Ti6InAlC2 (P4/mmm) by PET-OMAD-S (machine-learned potential) => volume of the unit cell 144.9 Å³, number of formula units Z 1
ZrMo2Se8 (P-3m1) by PET-OMAD-S+D3(BJ) (machine-learned potential) (remark: doubtful: it relaxed to a cell whose proportions differ from the given one's by over 8%) => unit cell volume 282.9 Å³, number of formula units Z 1, volume per atom 25.72 Å³
Zn3HgTe4 (P-43m) by RPBE => volume of the conventional unit cell 266.4 Å³, number of atoms in the cell 8
PbY2ZrO6 (R3) by r2SCANh => cell volume (hexagonal axes) 435.9 Å³, number of atoms in the cell 30, volume per atom 14.53 Å³
rock-salt cadmium sulphide by LDA => cell volume (8 atoms) 152.2 Å³
NiCr3O6 (P-1) by r2SCAN+U => volume of the unit cell 772.8 Å³, number of atoms in the cell 80
RaAuSi (P-6m2) by r²SCAN => volume of the conventional unit cell (3 atoms) 85.98 Å³
Hf2Ru2AsP (P-6) by GGA-PBEsol => unit cell volume 274.2 Å³, number of formula units Z 3, volume per atom 15.23 Å³
Heusler Co2TiSn by rVV10 => unit cell volume 228.8 Å³, number of formula units Z 4, volume per atom 14.30 Å³
Ti2TaMn (P4/mmm) by MACE-MPA-0 (machine-learned potential) => volume of the conventional unit cell 61.14 Å³, number of atoms in the cell 4
HfNbNi6 (P-6m2) by r²SCAN => unit-cell volume 98.40 Å³, number of formula units Z 1
YCu2Al3 (P6/mmm) by PET-OMat-S (machine-learned potential) => cell volume 100.6 Å³, number of atoms in the cell 6, volume per atom 16.77 Å³